Computed values

non-crystalline O0.625Al0.25Hf0.125, Zn substituting for Al (Zn_Al), site-averaged by HSE06 (remark: this method missed its lab check; a learned potential made the glass; only 2 of 6 sites gave a value) → -1 → 0 charge transition level above the valence band top, atoms fixed in the relaxed structure of charge state -1 0.01 eV, E_c − E_vert(-1→0) 5.73 eV